First-principles data

a learned potential, harmonic, on a structure that the potential relaxed and DFT didn't gives SiO2 (space group I-43m) a ratio of the lowest phonon gap's upper edge to its lower (1 if there is no gap) by a learned potential of 1.03, a zero-point energy by a learned potential of 106.8 meV per atom and a vibrational entropy at 298 K by a learned potential of 42.6 J/(mol K). When SiO2 (quartz, P3121) is measured, the standard entropy is 41.84 J/(mol K) (298.15 K). r2SCAN+rVV10 predicts that BaS3 (space group Aea2) has an isochoric heat capacity (50 K) of 36.4 J/(mol K), an isochoric heat capacity (100 K) of 62.4 J/(mol K), an isochoric heat capacity (200 K) of 83.2 J/(mol K), an isochoric heat capacity (298 K) of 90.8 J/(mol K), an isochoric heat capacity (600 K) of 97.2 J/(mol K) and an isochoric heat capacity (1000 K) of 98.8 J/(mol K). r2SCAN meta-GGA gives MgTiCo2 (space group P4/mmm) an energy above hull of 122 meV/atom, a cohesive energy of 4.05 eV/atom, a states at Fermi level of 0.26 per eV per atom, an unenhanced Sommerfeld coefficient of 2.40 mJ/(mol K²) and a density of 6.00 g/cm³. r2SCAN meta-GGA gives BaZn2Sn2 (space group I4/mmm) an energy above hull of 19 meV/atom, a cohesive energy of 2.75 eV/atom, a states at Fermi level of 0.23 per eV per atom, an unenhanced Sommerfeld coefficient of 2.70 mJ/(mol K²), a density of 6.46 g/cm³ and a formation energy with spin-orbit coupling of -0.450 eV/atom. When BaZn2Sn2 (CaBe2Ge2 type, P4/nmm) is measured, the density is 6.63 g/cm³ (measured density).